First-principles data

wurtzite ZnO (space group P63mc), Si on Zn's site next to interstitial H | HSE (remark: shallow levels aren't counted) | maximum stable charge 3 e | lower limit of the stable charge-state range 1 e
monoclinic hafnium dioxide (space group No. 14), Al_Hf-La_Hf complex | HSE (remark: the host may rearrange around Al_Hf–La_Hf(+1); a lower state of Al_Hf–La_Hf(+1) may be missing; shallow levels aren't counted) | maximum stable charge 1 e
InGaZnO4 (indium gallium zinc oxide) (space group No. 10), Sn_Ga-V_Zn complex, ordered arrangement of the alloy atoms | HSE (remark: the host may rearrange around Sn_Ga–v_Zn(+2); a lower state of Sn_Ga–v_Zn(+2) may be missing; shallow levels aren't counted) | maximum stable charge 2 e
MgO (magnesia), Na_Mg-V_O complex | HSE (remark: shallow levels aren't counted) | maximum stable charge 1 e | lower limit of the stable charge-state range -1 e
wurtzite AlN (space group P63mc), Be on Al's site next to Ti on Al's site | HSE (remark: shallow levels aren't counted) | maximum stable charge 1 e | lower limit of the stable charge-state range -2 e